Computed values

BaNb2N4 (space group No. 9) by r2SCAN meta-GGA -> E(VB) − E(VB−1) 0.09 eV
AcCuAsH (space group No. 156) by r2SCAN meta-GGA -> E(VB) − E(VB−1) 0.00 eV
Ga4GeS7 (space group No. 7) by r2SCAN meta-GGA -> E(VB) − E(VB−1) 0.00 eV
Rb3Ta2NCl10 (space group No. 139) by r2SCAN+rVV10 -> E(VB) − E(VB−1) 0.00 eV
CuGe2P3 (space group No. 9) by r2SCAN meta-GGA -> E(VB) − E(VB−1) 0.18 eV
C12H8ClFN4O7 (space group No. 2) by r2SCAN+rVV10 -> E(VB) − E(VB−1) 0.01 eV
FrBrCl3 (space group No. 1) by r2SCAN+rVV10 -> E(VB) − E(VB−1) 0.04 eV
Ca2Te2O7 (space group No. 8) by r2SCAN meta-GGA -> E(VB) − E(VB−1) 0.34 eV
α-Hg3S2Cl2 (space group No. 199) by r2SCAN+rVV10 -> E(VB) − E(VB−1) 0.00 eV
La3CdAlS7 (space group No. 173) by r2SCAN meta-GGA -> E(VB) − E(VB−1) 0.00 eV
KGeSe3 (space group No. 2) by r2SCAN+rVV10 -> E(VB) − E(VB−1) 0.23 eV
Sr2YSbO6 (space group R-3) by r2SCAN meta-GGA -> E(VB) − E(VB−1) 0.12 eV
C26H46Si2 (space group No. 2) by r2SCAN+rVV10 -> E(VB) − E(VB−1) 0.03 eV
Nb4Pt5Sn5 (space group No. 82) by r2SCAN meta-GGA -> E(VB) − E(VB−1) 0.09 eV
GaS2BrO8 (space group No. 12) by r2SCAN meta-GGA -> E(VB) − E(VB−1) 0.36 eV
KCe2N3 (space group P63/mmc) by r2SCAN meta-GGA -> E(VB) − E(VB−1) 0.00 eV
MgAl2TiO6 (space group No. 146) by r2SCAN meta-GGA -> E(VB) − E(VB−1) 0.00 eV
NaBrO2 (sodium bromite) (space group No. 14) by r2SCAN meta-GGA -> E(VB) − E(VB−1) 0.00 eV
Tl2B4O7 (space group P-1) by r2SCAN meta-GGA -> E(VB) − E(VB−1) 0.04 eV
chalcopyrite lithium indium diselenide by r2SCAN+rVV10 -> E(VB) − E(VB−1) 0.01 eV
CaSnB12 (space group No. 225) by r2SCAN meta-GGA -> E(VB) − E(VB−1) 1.25 eV
YAgS2 (space group No. 74) by r2SCAN meta-GGA -> E(VB) − E(VB−1) 0.00 eV
Cs4Mg3F10 (space group No. 64) by r2SCAN meta-GGA -> E(VB) − E(VB−1) 0.00 eV
TlAgSeO4 (space group No. 82) by r2SCAN meta-GGA -> E(VB) − E(VB−1) 0.31 eV